* monoclinic Np4 O12 Sr1 in C2/m: HSE06 computed band gap 2.0 eV
* cubic Ba1 Cu3 O12 Pd4 in Im-3: r2SCAN energy of formation -0.8 eV/atom
* KNaTiBr6 in P312: HSE06 computed least direct gap 2.88 eV, computed band gap with spin-orbit coupling 2.76 eV
* monoclinic Ca2 O8 Ti3 in C2/m, N on the O site (NO), Wyckoff 4i, x = 0.1, y = 0, z = 0.41, growth conditions giving the defect its lowest formation energy: r2SCAN with HSE06 band edges (remark: further charges may be stable) formation energy with Fermi level at valence band top (charge +3) -2.22 eV, formation energy with Fermi level at valence band top (charge +1) 1.48 eV, formation energy with Fermi level at valence band top (charge 0) 2.74 eV, formation energy with Fermi level at valence band top (charge -1) 4.27 eV
* orthorhombic Ni1 O4 V1 Zn1 in C2221: r2SCAN+U electron mass (along a) 49 m_e
* La0.5Bi0.5ScO3/PbSnO3 on La0.5Bi0.5ScO3(001): a dielectric-dependent hybrid + spin-orbit coupling hole barrier from the first layer into the second 0.114 eV, computed first layer's gap 3.841 eV, computed second layer's gap 3.020 eV
* cubic perovskite ScRh3B: r2SCAN field gradient Vzz (Sc) 0.00 ×10²¹ V/m², field gradient Vzz (Rh) -3.75 ×10²¹ V/m², field gradient's asymmetry (Rh) 0.00, field gradient Vzz (B) 0.00 ×10²¹ V/m²
* SrLaInO4 in Pca21, Sr vacancy: HSE06 (remark: further charges may be stable) transition level above valence band (+3/+2) 0.82 eV, transition level below conduction band (+3/+2) 3.49 eV, transition level above valence band (+2/-2) 0.94 eV, transition level below conduction band (+2/-2) 3.36 eV
* orthorhombic Ba2 Ce1 S5 Zn1 in Cmc21: r2SCAN+rVV10 shifted to the HSE06 gap computed onset above band gap 0.46 eV, onset of direct absorption at 10 per μm 2.83 eV, direct absorption at 589 nm 0.013 per μm, efficiency of an ideal solar cell 0.5 μm thick by direct absorption 12.7 %
* rhombohedral Ag2 I6 Te1 in R-3: HSE06+D3(BJ) mean electron mass 1.08 m_e
* orthorhombic As2 Cs1 Se3 in Pnma, I on the Se site (ISe), Wyckoff 4c, x = 0.09, y = 0.25, z = 0.59, in the chemical potential limit that most favors the defect: r2SCAN+rVV10 with HSE06 band edges formation energy with Fermi level in mid gap 1.09 eV
* VMnCoRu in F-43m: r2SCAN mean Bader charge (V) 1.10 e, mean Bader charge (Mn) 0.54 e, mean Bader charge (Co) -0.46 e, mean Bader charge (Ru) -1.17 e
* trigonal Ba1 Ge1 Ir1 O6 in P312, T = 600 K: r2SCAN frequency below which heat is carried in 100 nm grains (50%) 64 cm-1, frequency below which heat is carried in 100 nm grains (90%) 245 cm-1
* bixbyite In2O3 in Ia-3, Ti on In's site next to Zn on In's site: PBE0 binding energy (positive if they attract) (Ti_In(+1) + Zn_In(0) → Ti_In–Zn_In(+1)) 0.28 eV, binding energy (positive if they attract) (Ti_In(+1) + Zn_In(-1) → Ti_In–Zn_In(0)) 0.50 eV
* alpha-tantalum hemicarbide in P-3m1: r2SCAN mean phonon frequency (Ta) 160 cm-1, mean phonon frequency (C) 642 cm-1
* orthorhombic Cu1 Te3 Ti1 Tl1 in Cmcm: r2SCAN density 7.09 g/cm³, cohesive energy 3.44 eV/atom, states at Fermi level 0.099 per eV per atom